First-principles data

At the DFT (r2SCAN) level, Li2AgRuCl8 (P2/m) shows a volume of the conventional unit cell of 263.6 Å³, a number of atoms in the cell of 12 and a volume per atom of 21.97 Å³.
According to DFT (r2SCAN), RbMgRhCl6 (#149) has a volume of the conventional unit cell of 254.6 Å³, a number of atoms in the cell of 9 and a volume per atom of 28.29 Å³.
According to DFT (LDA), Y4CNS2 (#10) has a volume of the conventional unit cell (8 atoms) of 138.7 Å³.
According to PET-MAD-S 1.6 (machine-learned potential), Zr2CN (#12) has a volume of the conventional unit cell (Z = 4) of 201.8 Å³.